Computed values

Ca5Ga3 [I4/mcm] by r2SCAN → elastic compliance sum S$_{11}$ + S$_{12}$ at 0 K 22.4 1/TPa, S$_{13}$ at 0 K -13.1 1/TPa, S$_{33}$ at 0 K 38.5 1/TPa
K2PdTeSe [Imm2] by r2SCAN+rVV10 → principal EFG component V$_{zz}$ at the K site 1.25 ×10²¹ V/m², EFG asymmetry (K) 0.44, modulus of the potassium nuclear quadrupole coupling e²Qq/h 1.82 MHz, highest nuclear quadrupole resonance frequency of potassium 0.939 MHz, principal EFG component V$_{zz}$ at the Te site -32.9 ×10²¹ V/m², EFG asymmetry (Te) 0.18
Ag$_{4}$CoF$_{7}$ [No. 2] by r2SCAN+U → pressure derivative of the band gap -99.0 meV/GPa, calculated slope of E$_{g}$ versus the natural logarithm of volume 4.13 eV, calculated direct-gap volume deformation potential a$_{V}$ 4.04 eV, volume scaling exponent of the magnetic moment 0.14, modulus of hydrostatic compression 41.7 GPa
Lu$_{8}$Ge$_{3}$RuO$_{20}$ [No. 1] by HSE06 → calculated minimum direct energy gap 2.81 eV, calculated band-gap energy (incl. SOC) 2.80 eV